## LaYPd$_4$Ga$_2$ in No. 187
r2SCAN results
imaginary part of the interband dielectric function at 3 eV: 9.5
imaginary part of the interband dielectric function at 5 eV: 7.5

## CsKInBi in R3m
PBEsol results
volume per atom: 42.5 Å^3/atom

## Pb5Sn3S4Se4 in Pmm2, Al substituting for Sn (site 3 of 3), 1 in 6
HSE06 results
remark: doubtful: it includes the strain energy of another functional's geometry
ΔE$_{sub}$: 0.14 eV

## MoSe2 on Mo0.75W0.25Te2
HSE06 with r2SCAN's spin-orbit shift results
theoretical energy gap of Mo$_{0.75}$W$_{0.25}$Te$_2$: 1.328 eV
theoretical energy gap of MoSe$_2$: 1.795 eV

## Li2MnFe(BO3)2 in Cc
r2SCAN+U shifted to the HSE06 gap results
n (λ = 589 nm, E at 16° to c): 1.73
index of refraction at 18° to the a-axis for a wavelength of 589 nm: 1.77
real part of the refractive index for E ∥ b at 589 nm: 1.78

## KCeZnSe3 in Cmcm
r2SCAN+rVV10 results
Zn quadrupolar coupling constant C$_Q$ (absolute value): 12.4 MHz
highest pure quadrupole resonance frequency of zinc: 3.68 MHz

## Ta$_2$Pt$_3$Se$_8$ in No. 55
r2SCAN results
a-axis electron effective mass: 0.32 mₑ
electron effective mass along the b axis: 0.90 mₑ
electron effective mass m$_e$* along the c direction: 1.1 mₑ

## amorphous Y$_{0.43}$Si$_{0.37}$Al$_{0.13}$Ti$_{0.07}$O$_{1.72}$
a learned potential results
mass per unit volume: 3.791 g cm⁻³
total atom concentration: 74.825 atoms/nm³
mean coordination of the cations: 5.276

## β′-AuZn, (111)-oriented surface, terminated by half a layer of Zn, with Au beneath
r2SCAN results
surface relaxation Δz of the outer Zn atoms (relative to the slab center, outward positive): -0.34 Å

## HgZnS$_2$ in No. 8, Zn$_{Hg}$ defect, site 2a at 0 0 0, in the growth that favours it most
r2SCAN with HSE06 band edges results
ΔE$_f$(q = +2) with the Fermi energy at the VBM: 0.48 eV
ΔE$_f$(q = 0) with the Fermi energy at the VBM: -0.03 eV

## cubic spinel Ge$_3$N$_4$
r2SCAN results
frequency of the strongest IR mode: 480 cm^-1
integrated IR intensity (strongest peak): 6897 km/mol
combined IR intensity of all vibrational modes: 9089 km/mol
highest polar longitudinal optical phonon frequency: 815 cm^-1

## BaMg$_2$Ge$_2$ in No. 139
r2SCAN results
compression modulus: 48 GPa

## Ag$_7$Si$_2$ in No. 164
r2SCAN results
volume per atom: 17.0 Å^3/atom

## Ti3Si5C8 in P3m1, +1% biaxial strain in the (11-20) plane
PBEsol results
energy relative to the unstrained structure: 2.601 meV atom⁻¹
mean in-plane normal stress in the tension-positive convention: 4.063 GPa

## Sc$_4$FeIr$_3$ in No. 139
r2SCAN results
V$_{zz}$(Sc): 1.17 ×10²¹ V/m²
EFG asymmetry parameter η at the Sc site: 0.20
Sc quadrupolar coupling constant C$_Q$ (absolute value): 6.21 MHz
highest pure quadrupole resonance frequency of scandium: 1.33 MHz
V$_{zz}$(Fe): -9.16 ×10²¹ V/m²
EFG asymmetry parameter η at the Fe site: 0.00

## PdInSn2 in P21/m
r2SCAN results
mean Pd Bader volume: 20.8 Å³
mean In Bader volume: 22.9 Å³
mean Sn Bader volume: 23.9 Å³